First-principles data

SiC3 in P-4m2 / GFN1-xTB (tight binding) / volume of the conventional unit cell (Z = 1) 32.83 Å³